DFT results

When Co8Cu (I4/mmm) is calculated with r2SCAN meta-GGA, the magnetic moment is 14.62 μB per formula unit. When Te5V (Cmcm) is calculated with HSE06 hybrid DFT (remark: other calculations of this phase find no net moment), the magnetic moment is 1.02 μB per formula unit.